Computed values

| Compound | Functional | Remark | Result |
|---|---|---|---|
| TiAl₃(112) grown on 4H SiC(112̄0) | r2SCAN+rVV10 | this method failed a lab check: work of separation | work of separation 3.00 J/m² |
| ZrPtGe(001) grown on Pd₂B(110) | r2SCAN+rVV10 | - | work of separation 3.04 J/m²; shortest distance across 2.12 Å; contact potential 0.30 eV |
| PbSe(100) grown on BaAl₂Te₄(100) | r2SCAN+rVV10 | - | work of separation 0.24 J/m²; shortest distance across 3.41 Å; interface dipole -0.04 eV |
| Cu₂GeTe₃(010) grown on MoSe₂(0001) | r2SCAN+rVV10 | this method failed a lab check: work of separation | work of separation 0.26 J/m² |